{"formula": "NbRu5Al4", "sg": "P4/mmm", "case": "(101) surface, 8.9 Å film", "xc": "GGA-PBEsol", "work function [eV]": 4.11}